With r²SCAN+rVV10, we obtain for ordered Cs₀.₅Li₀.₅YTe₂ (space group Cmcm, No. 63) a hull distance of 29 meV per atom, a cohesive energy of the solid of 4.21 eV per atom, a volumetric mass density of 5.09 g/cc and a DFT+SOC formation energy of -1.566 eV per atom.